First-principles data

According to MACE-MPA-0 (machine-learned potential), NaCdCl₃ in #221 has a conventional cell volume of 142.5 Å³, a number of formula units Z of 1 and a volume per atom of 28.50 Å³.
According to PET-OMAD-S (machine-learned potential), rock-salt calcium selenide has a conventional cell volume (8 atoms) of 202.0 Å³.
At the DFT-PBE level, Cd4HgTe5 in Imm2 shows a conventional cell volume (20 atoms) of 727.6 Å³.
At the DFT (r2SCAN) level, Mg₃Zr in #221 shows a conventional cell volume (4 atoms) of 88.48 Å³.
At the DFT-PBE level, ordered PbSe₀.₅Te₀.₅ in #166 shows a conventional cell volume (hexagonal axes, 12 atoms) of 391.0 Å³.
At the DFT-PBEsol level, TaInS₂ in #187 shows a conventional cell volume (Z = 1) of 81.04 Å³.
At the optB86b-vdW level, PbBi₂Po₂S₂ in #166 shows a conventional cell volume (hexagonal axes, 21 atoms) of 649.5 Å³.
At the MACE-MPA-0 (machine-learned potential) level, K2Al2ZrO6 in R-3m shows a conventional cell volume (hexagonal axes) of 540.3 Å³, a number of atoms in the cell of 33 and a volume per atom of 16.37 Å³.
At the MACE-MPA-0 (machine-learned potential) level, InFeNAs in #160 shows a conventional cell volume (hexagonal axes) of 397.5 Å³ and a number of formula units Z of 6.
According to DFT (r2SCAN), Ba₂Y₃Sn₄ in #14 has a conventional cell volume (Z = 2) of 588.8 Å³.
At the optB88-vdW level, Y₂HfNbSi₂ in #115 shows a conventional cell volume (6 atoms) of 129.4 Å³.
At the HSE06+D3 level, TiSnS₂Se₂ in #164 shows a conventional cell volume (Z = 2) of 276.6 Å³.
According to DFT-PBE, Au₂P₃ in #12 has a conventional cell volume (Z = 4) of 390.4 Å³.
At the DFT (r2SCAN) level, GaAlNP in Pmm2 shows a conventional cell volume (Z = 1) of 60.50 Å³.
At the PET-OMat-S (machine-learned potential) level, La₂AsSe in #69 shows a conventional cell volume of 1861 Å³ and a number of formula units Z of 16.
At the r2SCAN+D3(BJ)-ATM level, Ba₂ZnO₂ClBr in #107 shows a conventional cell volume of 295.4 Å³ and a number of formula units Z of 2.
At the DFT (r2SCAN) level, Nb₃MnC in #63 shows a conventional cell volume (Z = 4) of 293.8 Å³.
At the DFT (r2SCAN) level, Rh₃CuGa₆ in #156 shows a conventional cell volume of 153.4 Å³ and a number of atoms in the cell of 10.
According to DFT (r2SCAN), Sr3Ti2Nb2O12 in R3 has a conventional cell volume (hexagonal axes, Z = 3) of 734.2 Å³.
At the MACE-MPA-0 (machine-learned potential) level, Ge₂BiSbTe₅ in #8 shows a conventional cell volume of 594.1 Å³, a number of formula units Z of 2 and a volume per atom of 33.01 Å³.
According to PET-OMat-S (machine-learned potential), LiTlSnSb₂ in #115 has a conventional cell volume (5 atoms) of 182.1 Å³.
At the DFT (r2SCAN) level, Ru₂TaSn in #139 shows a conventional cell volume (8 atoms) of 127.7 Å³ and a volume per atom of 15.96 Å³.
According to DFT (r2SCAN), Li₂Ca₂ZnGeAs₄ in #12 has a conventional cell volume of 843.6 Å³, a number of atoms in the cell of 40 and a volume per atom of 21.09 Å³.
According to PET-OMAD-S (machine-learned potential), YSc₃Ag₄ in #229 has a conventional cell volume (Z = 2) of 324.2 Å³.
According to r2SCAN+rVV10, ZnGaSi₂P₄ in #5 has a conventional cell volume (128 atoms) of 2464 Å³ and a volume per atom of 19.25 Å³.
According to DFT-PBEsol, Cd2SeTe in R3m has a conventional cell volume (hexagonal axes) of 373.9 Å³ and a number of formula units Z of 3.
According to DFT-PBEsol, Ir₄Pt₂NiPdSi₈ in #8 has a conventional cell volume (Z = 2) of 452.4 Å³ and a volume per atom of 14.14 Å³.
At the rev-vdW-DF2 level, NbReS4 in R3m shows a conventional cell volume (hexagonal axes) of 323.3 Å³, a number of atoms in the cell of 18 and a volume per atom of 17.96 Å³.
According to DFT (r2SCAN), Sr2GaTaO6 in C2/m has a conventional cell volume (20 atoms) of 246.7 Å³.
At the r2SCAN+rVV10 level, cesium magnesium chloride in #194 shows a conventional cell volume of 274.0 Å³, a number of formula units Z of 2 and a volume per atom of 27.40 Å³.
At the DFT (r2SCAN) level, Mn4BiAs2 in R-3m shows a conventional cell volume (hexagonal axes) of 420.4 Å³, a number of atoms in the cell of 21 and a volume per atom of 20.02 Å³.
According to PET-OMAD-S (machine-learned potential), antifluorite sodium telluride has a conventional cell volume (Z = 4) of 381.6 Å³.